Task: estimate the DFT-r2SCAN result for Sc3Zn2In (space group P4/mmm, tetragonal).
Answer: net magnetic moment 0.00 μB/formula unit

Task: estimate the LAK result for TiFe3 (space group P4/mmm, tetragonal) (remark: doubtful).
Answer: net magnetic moment 5.44 μB/formula unit

Task: estimate the r2SCAN+U result for Rb3Co3F14 (space group C2/m, monoclinic) (remark: the magnetic order is undecided).
Answer: net magnetic moment 6.0 μB/formula unit

Q: What does DFT-r2SCAN give for Zr5Ge4 (space group Pnma)?
A: The net magnetic moment is 0.00 μB/formula unit.

Task: estimate the r2SCAN+rVV10 result for SrNiCu (space group Imma).
Answer: net magnetic moment 0.00 μB/formula unit

Q: What does DFT-HSE06 give for Sr3LaNb3O12 (space group R3)?
A: The net magnetic moment is 0.00 μB/formula unit.

Q: What does rSCAN give for Mn2CuGe (space group P4/mmm, tetragonal) (remark: other calculations of this phase find no net moment)?
A: The net magnetic moment is 6.23 μB/formula unit.

Task: estimate the HSEsol result for AuIn18Sb5S36 (space group Pm).
Answer: net magnetic moment 0.00 μB/formula unit

Task: estimate the r2SCAN+U result for Cd2NiTeO6 (space group P2_1/c, monoclinic).
Answer: net magnetic moment 0.00 μB/formula unit

Task: estimate the r2SCAN+rVV10 result for AgBaN (space group I4/mmm, tetragonal).
Answer: net magnetic moment 0.00 μB/formula unit

Task: estimate the r2SCAN-L result for orthorhombic WTe2.
Answer: net magnetic moment 0.00 μB/formula unit

Task: estimate the DFT-r2SCAN result for Pt2ZrSn (space group Fm-3m, cubic).
Answer: net magnetic moment 0.00 μB/formula unit

Task: estimate the PBE+D3 result for L12 UAl3 (remark: in its own antiferromagnetic order).
Answer: net magnetic moment 0.00 μB/formula unit

Task: estimate the rev-vdW-DF2 result for N2S3O5 (space group Cm, monoclinic).
Answer: net magnetic moment 0.00 μB/formula unit

Task: estimate the DFT-r2SCAN result for Ti6VIn (space group R-3m, rhombohedral).
Answer: net magnetic moment 4.62 μB/formula unit

Q: What does HSE03 give for Pr2O3 (space group P-3m1, trigonal) (remark: other calculations of this phase find no net moment)?
A: The net magnetic moment is 4.0 μB/formula unit.